DFT results

glaserite-type rubidium lutetium double phosphate
functional: r2SCAN
nearest neighbours (P–O): 1.52 Å
nearest neighbours (Lu–O): 2.20 Å
nearest neighbours (Rb–O): 2.72 Å

CdHg2ZnS4 (I-42m)
functional: PBEsol
elastic Debye temperature: 208.2 K